Computed values

We ran r2SCAN+U on Ca4V3O7 (calcium vanadium oxide) (#71) and found that its cell volume is 353.9 Å³, its number of atoms in the cell is 28 and its volume per atom is 12.64 Å³.
We ran DFT-LDA on CuSe (copper selenide) (#216) and found that its cell volume (8 atoms) is 155.7 Å³ and its volume per atom is 19.47 Å³.
When MnFe2Al4 (R-3m) is calculated with PET-OMat-S (machine-learned potential) (remark: not the ground state), the cell volume (hexagonal axes) is 284.6 Å³, the number of atoms in the cell is 21 and the volume per atom is 13.55 Å³.
We ran r2SCAN meta-GGA on A15 Ta3Si and found that its cell volume (Z = 2) is 133.0 Å³.
We ran r2SCAN meta-GGA on ThAl3C3 (P63/mmc) and found that its cell volume (14 atoms) is 184.1 Å³.
We ran PET-OMat-S (machine-learned potential) on AgPd2Ge (silver palladium germanide) (#225) and found that its cell volume is 255.5 Å³, its number of atoms in the cell is 16 and its volume per atom is 15.97 Å³.
When ZnIn intermetallic (#194) is calculated with r2SCAN meta-GGA, the cell volume is 84.32 Å³ and the number of atoms in the cell is 4.
We ran PET-OMat-S (machine-learned potential) on WIrCu intermetallic (#129) and found that its cell volume (Z = 2) is 85.82 Å³.
We ran r2SCAN+U on Rb2MoF7 (rubidium molybdenum fluoride) (#31) and found that its cell volume is 363.4 Å³ and its number of formula units Z is 2.
When C2H12F6N2Si (#15) is calculated with BEEF-vdW, the cell volume (92 atoms) is 907.8 Å³ and the volume per atom is 9.868 Å³.
When CsGdZnTe3 (cesium gadolinium zinc telluride) (#63) is calculated with B3LYP, the cell volume is 968.9 Å³ and the number of atoms in the cell is 24.
When Sm6Ni16P7 (samarium nickel phosphide) (#225) is calculated with DFT (PBE), the cell volume is 1619 Å³ and the number of atoms in the cell is 116.